{"compound": "Rb2NiBr6", "space_group": "Fm-3m", "method": "PBEsol, quasi-harmonic to first order", "direction-averaged linear CTE at 300 K from PBEsol [ppm/°C]": 47.6, "average Grüneisen parameter at 300 K (PBEsol)": 1.43, "PBEsol temperature derivative of pressure at constant volume at 300 K [MPa/K]": 1.99}